Task: estimate the r²SCAN result for TiPd3Cu (space group Cmcm).
Answer: interband contribution to ε2 at 3 eV 24 and interband contribution to ε2 at 5 eV 6.5

Q: What does r²SCAN give for PtMg2LaGe (space group I4mm, tetragonal)?
A: The interband contribution to ε2 at 0.5 eV is 13, the interband contribution to ε2 at 0.75 eV is 10, the interband contribution to ε2 at 1 eV is 16, the interband contribution to ε2 at 1.25 eV is 21, the interband contribution to ε2 at 1.5 eV is 26 and the interband contribution to ε2 at 2 eV is 24.

Task: estimate the r²SCAN result for Hf5S8 (space group C2/m, monoclinic).
Answer: interband contribution to ε2 at 0.5 eV 17, interband contribution to ε2 at 0.75 eV 16, interband contribution to ε2 at 1 eV 12, interband contribution to ε2 at 1.25 eV 13, interband contribution to ε2 at 1.5 eV 9.5 and interband contribution to ε2 at 2 eV 3.7

Task: estimate the r²SCAN result for Au5MgCa (space group I-4m2, tetragonal).
Answer: interband contribution to ε2 at 0.5 eV 65, interband contribution to ε2 at 0.75 eV 47, interband contribution to ε2 at 1 eV 37, interband contribution to ε2 at 1.25 eV 36, interband contribution to ε2 at 1.5 eV 24 and interband contribution to ε2 at 2 eV 16

Task: estimate the r²SCAN result for Sn2PtIr (space group Pmma, orthorhombic).
Answer: interband contribution to ε2 at 3 eV 8.9 and interband contribution to ε2 at 5 eV 11

Task: estimate the r²SCAN result for BaRh2Ge2 (space group Fddd).
Answer: interband contribution to ε2 at 3 eV 8.8 and interband contribution to ε2 at 5 eV 6.4

Q: What does r2SCAN+U+rVV10 give for Rb2CrCl4 (space group I4/mmm)?
A: The interband contribution to ε2 at 0.5 eV is 1.0, the interband contribution to ε2 at 0.75 eV is 2.0, the interband contribution to ε2 at 1 eV is 1.9, the interband contribution to ε2 at 1.25 eV is 0.93, the interband contribution to ε2 at 1.5 eV is 0.43 and the interband contribution to ε2 at 2 eV is 0.01.

Task: estimate the r²SCAN result for La2Ag4Ga3Al (space group P-4m2).
Answer: interband contribution to ε2 at 0.5 eV 58, interband contribution to ε2 at 0.75 eV 38, interband contribution to ε2 at 1 eV 26, interband contribution to ε2 at 1.25 eV 21, interband contribution to ε2 at 1.5 eV 18 and interband contribution to ε2 at 2 eV 15

Task: estimate the r²SCAN result for Sn2Mg3Ba (space group C2/m, monoclinic).
Answer: interband contribution to ε2 at 3 eV 19 and interband contribution to ε2 at 5 eV 3.7

Q: What does r²SCAN give for Ti4C3N (space group Pm-3m, cubic)?
A: The interband contribution to ε2 at 3 eV is 17 and the interband contribution to ε2 at 5 eV is 11.

Task: estimate the r²SCAN result for Ru3Ta2Ca (space group P4/mmm, tetragonal).
Answer: interband contribution to ε2 at 3 eV 22 and interband contribution to ε2 at 5 eV 13

Q: What does r²SCAN give for PdNi9Ti2 (space group P4/mmm, tetragonal)?
A: The interband contribution to ε2 at 0.5 eV is 51, the interband contribution to ε2 at 0.75 eV is 45, the interband contribution to ε2 at 1 eV is 53, the interband contribution to ε2 at 1.25 eV is 64, the interband contribution to ε2 at 1.5 eV is 50 and the interband contribution to ε2 at 2 eV is 32.

Task: estimate the r²SCAN result for AgPt2Hf (space group I4/mmm, tetragonal).
Answer: interband contribution to ε2 at 0.5 eV 0.33, interband contribution to ε2 at 0.75 eV 2.0, interband contribution to ε2 at 1 eV 4.7, interband contribution to ε2 at 1.25 eV 18, interband contribution to ε2 at 1.5 eV 27 and interband contribution to ε2 at 2 eV 24

Task: estimate the r2SCAN+rVV10 result for Au3Ba3As2 (space group Cmcm, orthorhombic).
Answer: interband contribution to ε2 at 3 eV 8.5 and interband contribution to ε2 at 5 eV 5.8

Task: estimate the r²SCAN result for AlTa (space group Cmmm, orthorhombic).
Answer: interband contribution to ε2 at 0.5 eV 87, interband contribution to ε2 at 0.75 eV 60, interband contribution to ε2 at 1 eV 46, interband contribution to ε2 at 1.25 eV 36, interband contribution to ε2 at 1.5 eV 29 and interband contribution to ε2 at 2 eV 19

Task: estimate the r²SCAN result for ZnIrCoNb (space group F-43m, cubic).
Answer: interband contribution to ε2 at 3 eV 32 and interband contribution to ε2 at 5 eV 10

Task: estimate the r²SCAN result for Al8AgCa3 (space group R3m, rhombohedral).
Answer: interband contribution to ε2 at 0.5 eV 92, interband contribution to ε2 at 0.75 eV 45, interband contribution to ε2 at 1 eV 37, interband contribution to ε2 at 1.25 eV 30, interband contribution to ε2 at 1.5 eV 26 and interband contribution to ε2 at 2 eV 19

Q: What does r²SCAN give for SnAu6Ag5 (space group Immm, orthorhombic)?
A: The interband contribution to ε2 at 0.5 eV is 129, the interband contribution to ε2 at 0.75 eV is 49, the interband contribution to ε2 at 1 eV is 28, the interband contribution to ε2 at 1.25 eV is 18, the interband contribution to ε2 at 1.5 eV is 11 and the interband contribution to ε2 at 2 eV is 7.1.

Task: estimate the r²SCAN result for SrRh4In2Ge4 (space group I-42m).
Answer: interband contribution to ε2 at 0.5 eV 10, interband contribution to ε2 at 0.75 eV 10, interband contribution to ε2 at 1 eV 15, interband contribution to ε2 at 1.25 eV 17, interband contribution to ε2 at 1.5 eV 16 and interband contribution to ε2 at 2 eV 26

Q: What does r²SCAN give for Sn4CuPd3Ca2 (space group P-4m2, tetragonal)?
A: The interband contribution to ε2 at 0.5 eV is 81, the interband contribution to ε2 at 0.75 eV is 37, the interband contribution to ε2 at 1 eV is 24, the interband contribution to ε2 at 1.25 eV is 22, the interband contribution to ε2 at 1.5 eV is 20 and the interband contribution to ε2 at 2 eV is 8.1.

Q: What does r²SCAN give for Al5NiY3 (space group P-62m, hexagonal)?
A: The interband contribution to ε2 at 0.5 eV is 44, the interband contribution to ε2 at 0.75 eV is 25, the interband contribution to ε2 at 1 eV is 25, the interband contribution to ε2 at 1.25 eV is 26, the interband contribution to ε2 at 1.5 eV is 31 and the interband contribution to ε2 at 2 eV is 22.

Q: What does r²SCAN give for Mg6YLa (space group P-6m2, hexagonal)?
A: The interband contribution to ε2 at 0.5 eV is 94, the interband contribution to ε2 at 0.75 eV is 56, the interband contribution to ε2 at 1 eV is 31, the interband contribution to ε2 at 1.25 eV is 26, the interband contribution to ε2 at 1.5 eV is 26 and the interband contribution to ε2 at 2 eV is 19.

Q: What does r²SCAN give for Au6PdCa2 (space group P-3m1, trigonal)?
A: The interband contribution to ε2 at 3 eV is 7.5 and the interband contribution to ε2 at 5 eV is 5.3.

Task: estimate the r2SCAN+rVV10 result for IrTa2S6 (space group C2/m, monoclinic).
Answer: interband contribution to ε2 at 3 eV 11 and interband contribution to ε2 at 5 eV 8.9